{"compound": "Pb2NiWO6", "space_group": "Fm-3m, cubic", "method": "r2SCAN+U", "volume per atom [Å3/atom]": 13}